Calculated properties

r2SCAN run on RhPd4Au [C2/m, monoclinic] finished: unit cell volume = 365.8 Å³, number of formula units Z = 4
SCAN run on Ga3AlPAs3 [Pmm2, orthorhombic] finished: unit cell volume = 177.6 Å³, number of formula units Z = 1